{"compound": "CdSe", "space_group": "P6₃mc", "lab value": "CdSe (wurtzite, P63mc): electronic permittivity = 6.35", "method": "r²SCAN+rVV10 and r²SCAN", "mean ε_∞": 6.44}
{"compound": "BiSb3S2Se4", "space_group": "Pm", "method": "rVV10", "formation energy [eV/atom]": -0.34}
{"compound": "LaScB₁₂", "space_group": "P4/mmm", "method": "r2SCAN", "absorption cross section per particle volume (C_abs/V) for a small sphere immersed in water, 400 to 700 nm [μm²/μm³]": 11, "absorption cross section per particle volume (C_abs/V) for a small sphere immersed in water, 700 to 1350 nm [μm²/μm³]": 21}
{"compound": "Ta₂AlSn₃", "space_group": "Fmm2", "method": "PET-OMat-S (machine-learned potential)", "bulk modulus B_0 [GPa]": 81}
{"compound": "CsMn(SCN)3", "space_group": "P21/c", "method": "r2SCAN", "elastic tensor component C44 [GPa]": 5.8, "elastic tensor component C55 [GPa]": 2.4, "elastic tensor component C66 [GPa]": 7.5, "elastic tensor component C15 [GPa]": -0.1, "elastic tensor component C25 [GPa]": 0.5, "elastic tensor component C35 [GPa]": 0.6}
{"compound": "Cu₂Hg₅Ti₄Te₆S₂", "space_group": "P3̄m1", "method": "r2SCAN", "remark": "the magnetic order is undecided", "largest atom-resolved magnetic moment [μ_B]": 0.84, "magnetisation μ_0M [T]": 0.00, "absolute value of the spin polarization at E_F [%]": 46, "E(lowest non-FM order) − E(FM) [meV per magnetic atom]": -1.3}
{"compound": "CaMg₃GeN₄", "space_group": "Cm", "system": "Er substitutional on Ca, assuming phase equilibrium with the bulk decomposition products", "method": "r²SCAN with HSE06 band edges", "remark": "further charges may be stable", "formation energy with the Fermi level at midgap [eV]": 0.85}
{"compound": "BaPbOsO₆", "space_group": "P312", "method": "r²SCAN shifted to the HSE06 gap", "energy at which direct absorption first reaches 10 per micrometre [eV]": 1.38, "ideal solar conversion efficiency of a 0.5 micron thick PV cell without phonon-assisted absorption [%]": 27.7}
{"compound": "C₂₃H₂₄Cl₂CoN₅O₂P", "space_group": "P1", "method": "r²SCAN+rVV10", "EFG V_zz (Co) [×10²¹ V/m²]": 6.59, "electric field gradient asymmetry η at the cobalt nucleus": 0.82, "modulus of the cobalt nuclear quadrupole coupling e²Qq/h [MHz]": 66.9, "highest zero-field quadrupole resonance frequency of the Co nuclei [MHz]": 13.3, "EFG V_zz (P) [×10²¹ V/m²]": 3.86, "electric field gradient asymmetry η at the phosphorus nucleus": 0.20}
{"compound": "Ca on top of CdS(101̄0)", "method": "r2SCAN", "interfacial energy γ [J/m2]": -5.03}
{"compound": "Pd3In2Sn3", "space_group": "R-3m", "system": "at 5 GPa", "method": "r2SCAN", "ΔV/V_0 [%]": -5.333}
{"compound": "Sc₂Cr₄Fe₃C₃", "space_group": "C2/c", "method": "r2SCAN", "number of electrons in occupied 2p states per C atom": 3.2, "normalized first moment of the occupied C 2p projected density of states about E_F [eV]": -4.42}
{"compound": "chalcopyrite ZnGeSb₂", "space_group": "I4̄2d", "method": "r2SCAN", "bulk modulus B_0 [GPa]": 54}
{"compound": "antifluorite Mg₂Pb", "lab value": "formation enthalpy = -52.72 kJ/mol", "method": "vdW-DF2", "formation energy [eV/atom]": -0.10}
{"compound": "V₂IrC", "system": "(11-20) film, about 7 Å thick, orientation given in the ordered crystal's axes, with ruthenium in place of the outermost iridium", "method": "PBEsol", "electronic DOS in a window of about ±0.2 eV centered on the Fermi energy [states/eV per atom]": 0.855}
{"compound": "AlPS4", "space_group": "P-42c", "method": "r²SCAN+rVV10", "bulk modulus divided by modulus of rigidity": 1.82, "longitudinal acoustic velocity [km s⁻¹]": 4.02, "v_t [km s⁻¹]": 2.26, "average sound speed v_avg [km s⁻¹]": 2.52, "Debye temp. [K]": 259, "minimum lattice thermal conductivity κ_min [W/mK]": 0.57}
{"compound": "Sc₈CTe₃Se₃", "space_group": "R3̄m", "method": "HSE06", "computed E_g [eV]": 0.00}
{"compound": "LiTbSe₂", "space_group": "R3̄m", "method": "r2SCAN", "root-mean-square displacement of Li along one axis at 298 K [Å]": 0.205, "root-mean-square displacement of Tb along one axis at 298 K [Å]": 0.095, "root-mean-square displacement of Se along one axis at 298 K [Å]": 0.095}
{"compound": "TiRhGa₃", "space_group": "Pm3̄m", "method": "r2SCAN", "EFG V_zz (Ti) [×10²¹ V/m²]": 5.94, "electric field gradient asymmetry η at the titanium nucleus": 0.00, "modulus of the titanium nuclear quadrupole coupling e²Qq/h [MHz]": 35.5, "highest zero-field quadrupole resonance frequency of the Ti nuclei [MHz]": 7.60, "EFG V_zz (Rh) [×10²¹ V/m²]": 2.94, "electric field gradient asymmetry η at the rhodium nucleus": 0.31}
{"compound": "TaN(110)–1L SnSe₂ interface", "method": "r²SCAN+rVV10", "remark": "the sheet didn't stay whole", "work of separation without relaxation [J/m2]": 5.97, "interlayer distance [Å]": 2.21, "contact work function [eV]": 4.42, "VL shift on addition of the two-dimensional layer [eV]": 0.718}
{"compound": "FeRu₄Ir₃", "space_group": "Pmn2₁", "method": "r2SCAN", "magnetic moment [μB per atom]": 0.00}
{"compound": "Ca2CeHfAs4", "space_group": "P2/m", "method": "r2SCAN", "number of electrons in occupied 5d states per Ce atom": 2.3, "number of electrons in occupied 4f states per Ce atom": 1.0, "band center ε_4f − E_VBM of occupied Ce states [eV]": -0.79, "number of electrons in occupied 5d states per Hf atom": 2.7, "number of electrons in occupied 4s states per As atom": 1.6, "band center ε_4s − E_VBM of occupied As states [eV]": -9.98}
{"compound": "Mg₅Pt₂Ga₅", "space_group": "C2/m", "method": "r2SCAN", "width of the photon-energy range with hyperbolic dispersion [eV]": 0.00, "interband ε_2 averaged over 800–2500 nm": 51}
{"compound": "LaInS₃", "space_group": "Pnma", "system": "N substitutional on S, 4c site at fractional coordinates (0.48, 0.25, 0.12), growth optimized for forming this defect", "method": "r²SCAN with HSE06 band edges", "E_f(q = +1, E_F = E_VBM) [eV]": 1.83, "E_f(q = -1, E_F = E_VBM) [eV]": 3.47}
{"compound": "simmonsite (Na₂LiAlF₆)", "system": "(001) slab, F termination above 2 Na, from the bulk band edges", "method": "r2SCAN", "CBM depth below vacuum [eV]": -0.55}
{"compound": "Ba5Ga2Al3Ge", "space_group": "P-6m2", "method": "r2SCAN", "ω_p [eV]": 2.05, "root mean square (RMS) electron velocity on the Fermi surface [×10⁵ m/s]": 4.56, "electrical resistivity times electron MFP [×10⁻¹⁶ Ω m²]": 57.0, "minimum plasma frequency [eV]": 1.50, "max. plasma freq. [eV]": 2.27, "product of bulk resistivity and mean free path (ρ_0λ) along the optimal axis [×10⁻¹⁶ Ω m²]": 48.4}
{"compound": "K₂PbCl₆", "space_group": "P3̄m1", "method": "r2SCAN", "computed minimum direct band gap [eV]": 1.496}
{"compound": "Fm-3m NdSb(100) on Fm-3m LaSb(100)", "method": "r²SCAN+rVV10", "work of interfacial separation [J/m2]": 1.40, "smallest cross-interface atomic separation [Å]": 3.22, "work function of NdSb minus that of LaSb [eV]": 0.0874}
{"compound": "Ni₂CoGa", "space_group": "C2/m", "method": "r2SCAN", "nearest-neighbour Co–Co distance [Å]": 2.42, "nearest-neighbour Ni–Ga distance [Å]": 2.47, "nearest-neighbour Ni–Ni distance [Å]": 2.49}
{"compound": "Au₂CrO₂", "space_group": "P3̄m1", "method": "PBEsol", "minimum optical phonon frequency ω_min at the Γ point (imaginary modes negative) [cm^-1]": 25.05}
{"compound": "Im-3m W(111) on Pnma SnS(100)", "method": "r²SCAN+rVV10", "remark": "this method failed a lab check: work of separation", "work of interfacial separation [J/m2]": 2.43}
{"compound": "CaCuO₂", "space_group": "P4/mmm", "system": "(112) slab, half a plane of O termination above CaCu, from the bulk band edges", "method": "r2SCAN", "VBM depth below vacuum [eV]": 4.59}